1. Bi3CdN [Pm-3m]: AM05 cell volume (5 atoms) 119.5 Å³, volume per atom 23.91 Å³
2. Ge2P3SbZn2 [C2]: PET-OMat-S+D3(BJ) (machine-learned potential) cell volume 345.9 Å³, number of formula units Z 2
3. niobium sesquioxide (Nb2O3) [C2/c]: r2SCAN meta-GGA cell volume (Z = 4) 226.0 Å³
4. CdO4VZn [P4322]: PBE+U cell volume 339.9 Å³, number of atoms in the cell 28
5. CoNb2Ti [Imm2]: r2SCAN meta-GGA cell volume (Z = 2) 127.3 Å³, volume per atom 15.91 Å³
6. CrF6LiSn [P312]: r²SCAN+U cell volume (Z = 1) 119.2 Å³
7. ScTi6TaN8 [Fm-3m]: revTPSS cell volume (Z = 4) 629.8 Å³
8. neptunium monophosphide (NpP) [Pm-3m]: rVV10 cell volume 40.31 Å³, number of formula units Z 1